{"compound": "MgCu2GeO4", "space_group": "I-4", "method": "DFT (PBEsol)", "unit-cell volume (Z = 2) [Å³]": 187.5, "volume per atom [Å³]": 11.72}
{"compound": "Cu2MoO5", "space_group": "C2/m", "method": "DFT (PBEsol)", "remark": "doubtful", "volume of the unit cell [Å³]": 422.8, "number of atoms in the cell": 32}
{"compound": "LaAuAl6", "space_group": "P4/mmm", "method": "r2SCAN meta-GGA", "cell volume (8 atoms) [Å³]": 160.2, "volume per atom [Å³]": 20.02}
{"compound": "WPd4", "space_group": "R-3m", "method": "PET-OMat-S (machine-learned potential)", "volume of the conventional unit cell (hexagonal axes) [Å³]": 231.1, "number of formula units Z": 3, "volume per atom [Å³]": 15.41}
{"compound": "WTeSe", "space_group": "C2/m", "method": "r²SCAN+rVV10", "unit cell volume [Å³]": 287.2, "number of atoms in the cell": 12}
{"compound": "Ti2NbC2", "space_group": "R-3m", "method": "r2SCAN meta-GGA", "unit cell volume (hexagonal axes) [Å³]": 186.8, "number of formula units Z": 3}
{"compound": "hcp lanthanum", "space_group": "P63/mmc", "method": "DFT (PBEsol)", "unit-cell volume (2 atoms) [Å³]": 68.95}
{"compound": "CuScS2", "space_group": "P3m1", "method": "r²SCANh", "unit cell volume (4 atoms) [Å³]": 72.72}
{"compound": "Hf3CoGa3", "space_group": "C2/m", "method": "r2SCAN meta-GGA", "unit-cell volume (Z = 4) [Å³]": 481.3}
{"compound": "Cs3BiO3", "space_group": "P213", "method": "r²SCAN+rVV10", "unit cell volume (28 atoms) [Å³]": 760.2}
{"compound": "V4WC4", "space_group": "I4/m", "method": "HSEsol+SOC", "cell volume (18 atoms) [Å³]": 172.6, "volume per atom [Å³]": 9.586}
{"compound": "NdCuO3", "space_group": "Pnma", "method": "r²SCAN+U", "unit cell volume (Z = 4) [Å³]": 245.6, "volume per atom [Å³]": 12.28}
{"compound": "KBa31Ti7PN32", "space_group": "P1", "method": "r²SCANh", "unit cell volume [Å³]": 1506, "number of formula units Z": 1, "volume per atom [Å³]": 20.92}
{"compound": "TiCu6Ni", "space_group": "Pmm2", "method": "r2SCAN meta-GGA", "unit cell volume [Å³]": 95.50, "number of formula units Z": 1}
{"compound": "Mn3Si", "space_group": "Fm-3m", "method": "SevenNet-l3i5 (machine-learned potential)", "conventional cell volume (16 atoms) [Å³]": 179.0}
{"compound": "WCo4Pt", "space_group": "F-43m", "method": "MACE-MPA-0 (machine-learned potential)", "unit cell volume [Å³]": 289.8, "number of atoms in the cell": 24}
{"compound": "Ba2AuH4", "space_group": "I4/mmm", "method": "r2SCAN meta-GGA", "unit-cell volume (Z = 2) [Å³]": 263.8}
{"compound": "Cs2AuCl", "space_group": "P4/mmm", "method": "r2SCAN meta-GGA", "cell volume V (4 atoms) [Å³]": 149.6}
{"compound": "Ga5IrSi3O15", "space_group": "P21/m", "method": "HSE06 hybrid DFT", "volume of the unit cell (Z = 2) [Å³]": 551.5}
{"compound": "MgHfZrIn", "space_group": "Pmmm", "method": "PET-OMat-S (machine-learned potential)", "cell volume V (Z = 1) [Å³]": 86.62}
{"compound": "Pt3Au2", "space_group": "R-3m", "method": "EAM (force field)", "cell volume V (hexagonal axes) [Å³]": 250.1, "number of atoms in the cell": 15}
{"compound": "Li3Nb4S8", "space_group": "P-3m1", "method": "r2SCAN meta-GGA", "unit-cell volume [Å³]": 251.1, "number of formula units Z": 1}
{"compound": "magnesium zirconate", "space_group": "Pnma", "method": "r2SCAN meta-GGA", "unit cell volume (Z = 4) [Å³]": 229.2, "volume per atom [Å³]": 11.46}
{"compound": "NaLuO2", "space_group": "R-3m", "method": "r2SCAN meta-GGA", "unit cell volume (hexagonal axes, 12 atoms) [Å³]": 156.7}